First-principles data

According to DFT (PBE), Ni2GeSi in P21/m has a unit cell volume of 105.1 Å³ and a number of formula units Z of 2.

At the r2SCAN+U level, NpTaO5 in C2/c shows a unit cell volume (Z = 4) of 390.3 Å³ and a volume per atom of 13.94 Å³.

At the HSE06 hybrid DFT level, Ru3Zn2Ge in P2/m shows a unit cell volume (6 atoms) of 80.48 Å³.

At the r2SCAN meta-GGA level, Cu2CdGeSeTe3 in Cm shows a unit cell volume (Z = 2) of 435.5 Å³.